First-principles data

AgIr7 intermetallic [P4/mmm] was studied in GFN1-xTB (tight binding), where its conventional cell volume equals 124.6 Å³ and its number of formula units Z equals 1.
Na2CaAl2SiO4(PO4)2 [Ibca] was studied in r2SCAN, where its conventional cell volume (Z = 8) equals 1598 Å³.